Y2C on Ge(110) by r2SCAN with HSE06 band edges (remark: this method failed its lab check) => φBn 0.54 eV, φBp 0.12 eV
NbPt3Zn2 (P4/mmm) by DFT (r2SCAN) => electric field gradient (EFG) Vzz at zinc nuclei -1.14 ×10²¹ V/m², η of the EFG at Zn 0.00, unsigned quadrupole coupling constant (QCC) of Zn 3.35 MHz, Zn NQR frequency ν_NQR (highest line) 1.00 MHz
TiBaTe3 (P3m1) by LAK => V/N 35 Å3/atom
VNiCsBr6 (C2) by hybrid DFT (HSE06) => maximum absolute local magnetic moment on V (atomic-sphere integration) 1.84 μB, maximum absolute local magnetic moment on Ni (atomic-sphere integration) 1.64 μB